Calculated properties

| Formula | Symmetry | System | Method | Remark | Result |
|---|---|---|---|---|---|
| ZnCo₂Se₄ | Fd-3m, cubic | - | HSE06 + SOC | - | intrinsic Seebeck coefficient at 600 K -103 uV/K; intrinsic Seebeck coefficient at 900 K -73 uV/K |
| GeSi4C5 | P3m1 | - | r²SCAN | - | lowest zone-center optical phonon frequency (negative if imaginary) 138.2 cm⁻¹; average κ_L at 300 K 220.3 W/mK; lattice contribution to the thermal conductivity normal to the c axis at 300 K 271.5 W/mK; average κ_L at 300 K (isotopically pure) 285.1 W/mK |
| Na₆TlCl₈ | Fm-3m, cubic | - | r2SCAN+rVV10 | - | magnitude of m_s(Tl) with SOC 0.26 μB |
| Ta₄RhCu | Cmmm, orthorhombic | - | r2SCAN+SOC | - | DOS within ~0.2 eV of E_F 0.917 states/eV per atom |
| MgCu2SiSe4 | I-42m | - | r²SCAN | - | lowest zone-center optical phonon frequency (negative if imaginary) 60.81 cm⁻¹ |
| bcc Nb (110) on hexagonal Al₅C₃N (0001) | - | - | r2SCAN+rVV10 | - | smallest cross-interface atomic separation 2.40 Å; interfacial dipole 1.40 eV |
| AgBaF₃ | Pm-3m, cubic | - | GGA-PBEsol | - | formation energy from the elements -2.34 eV/atom |
| delafossite PtCoO₂ (11-20) on tetragonal Ti₅Si₄ (001) | - | - | r2SCAN+rVV10 | - | work of separation 4.06 J/m^2; smallest cross-interface atomic separation 1.79 Å; contact potential difference Φ(PtCoO₂) − Φ(Ti₅Si₄) 1.32 eV |
| Cmcm CaAg(010) on 6H SiC(10-10) | - | - | r2SCAN+rVV10 | - | smallest cross-interface atomic separation 2.32 Å; interfacial dipole -2.34 eV |
| Ba₃ZnFe₂O₉ | P-3m1, trigonal | - | r2SCAN+U | - | Pugh's ductility index (B/G) 1.90; longitudinal wave speed c_L 5.80 km/s; transverse speed of sound 3.23 km/s; Debye-averaged speed of sound 3.59 km/s; θ_D 460 K; κ_min 1.3 W/mK |
| GeSi3 | Pmma | +2% uniaxial strain along [100] | GFN1-xTB (tight binding) | - | energy relative to the unstrained structure 3.146 meV per atom; axial stress under uniaxial loading (tensile positive) 2.215 GPa |
| Y₄N₂S₃ | C2/m, monoclinic | - | r²SCAN | - | stiffness matrix element C44 51.7 GPa; stiffness matrix element C55 32.1 GPa; stiffness matrix element C66 61.6 GPa; stiffness matrix element C15 -14.2 GPa; stiffness matrix element C25 -6.7 GPa; stiffness matrix element C35 -2.8 GPa |
| MoNi₅ | P-62m, hexagonal | - | RPA@PBEsol | doubtful: it includes the strain energy of another functional's geometry | formation energy from the elements -0.02 eV/atom |
| CsCaYCl6 | P312 | - | HSE | - | calculated band gap 6.90 eV |
| 1T-HfS2 | P-3m1 | Ti on Hf's site, in the growth that favours it most | r2SCAN+rVV10 with HSE06 band edges | - | formation energy with the Fermi level at midgap 0.25 eV |
| V₂Ni₉Sn | P4/mmm, tetragonal | - | r²SCAN | - | formation energy from the elements -0.16 eV/atom |
| YCu2P2 | P-3m1 | (10-11) surface | r²SCAN | - | electron work function 4.41 eV |
| K₃NdY₂Se₆ | C2/m, monoclinic | - | r2SCAN+rVV10 | - | m_e* along b 0.48 m_e; electron mass parallel to the a-axis 0.48 m_e; conduction-band effective mass normal to the (001) plane 0.73 m_e |
| LaPtO₄ | P-1, triclinic | cell parameters taken from LaNiO₄ | HSE | doubtful: the run may have ended in a false, metastable or unconverged electronic or spin state; without LO-TO splitting | highest optical phonon frequency at Γ 978 cm⁻¹ |
| PdSeO3 | C2/m | Fe on Pd's site | r2SCAN+rVV10 with HSE06 band edges | - | number of unpaired electrons in the 0 charge state 4 |
| MnCr₂Se₄ | P-1, triclinic | - | GGA-PBEsol | - | Debye temperature (elastic) 303.1 K |
| BaZnSnS₄ | Fdd2, orthorhombic | Ni_Sn, on the 16b lattice site at 0.07, 0.38, 0.29 | HSE | further charges may be stable | (2+/0) transition level above the valence band 0.34 eV; (2+/0) transition level below the conduction band 3.07 eV; acceptor ionization energy (0/−) 0.96 eV; (0/−) acceptor level below the conduction band 2.46 eV; (−/2−) double acceptor level above the valence band 2.03 eV; (−/2−) double acceptor level below the conduction band 1.38 eV |
| ZrPd₂Zn₂ | C2/m, monoclinic | - | r²SCAN | - | Zr 4d contribution to N(E_F) in states per eV per Zr atom 0.90; Pd 4d contribution to N(E_F) in states per eV per Pd atom 0.19; Zn 3d contribution to N(E_F) in states per eV per Zn atom 0.009 |
| Ca₃Au₄Zn₂Sn₂ | P-3m1, trigonal | - | r²SCAN | - | absorptive part of the interband relative permittivity at 3 eV 9.5; absorptive part of the interband relative permittivity at 5 eV 6.3 |